First-principles data

## amorphous Al51Si44La5 oxynitride with 15% N
r²SCAN results
remark: a learned potential made the glass
formation energy per atom: -2.756 eV/atom

## amorphous Ge32Ga10Se37.7Te20.3
r2SCAN+D3 results
remark: a learned potential made the glass
formation energy per atom: -0.184 eV/atom

## amorphous Ge$_{13}$Si$_{13}$As$_{7}$Se$_{67}$
r2SCAN+D3 results
remark: a learned potential made the glass
formation energy per atom: -0.240 eV/atom